DFT results

With r²SCAN+rVV10, we obtain for In8GaBi6 (R-3) an E above hull of 82 meV atom⁻¹, an E_coh of 2.58 eV atom⁻¹, a N(EF) of 0.33 per eV per atom, a bare Sommerfeld coefficient of 11.6 mJ/(mol K²), a ρ of 7.92 g/cm3 and an E_form (SOC) of 0.073 eV atom⁻¹.
Calculations on MgRh4Al3 (#65) with PBEsol+DMFT yield a Sommerfeld parameter γ of 3.392 mJ/(mol K²).
Calculations on SrCaMgZn (F-43m) with DFT-r2SCAN yield an E above hull of 94 meV atom⁻¹, an E_coh of 1.84 eV atom⁻¹, a N(EF) of 0.79 per eV per atom, a bare Sommerfeld coefficient of 7.44 mJ/(mol K²) and a ρ of 2.98 g/cm3.
Calculations on Zn2SiS4 (I-42m) with DFT-r2SCAN yield a heat capacity Cv at 50 K of 35.7 J/(mol K), a heat capacity Cv at 100 K of 79.8 J/(mol K), a heat capacity Cv at 200 K of 130.2 J/(mol K), a heat capacity Cv at 298 K of 150.5 J/(mol K), a heat capacity Cv at 600 K of 168.0 J/(mol K) and a heat capacity Cv at 1000 K of 172.2 J/(mol K).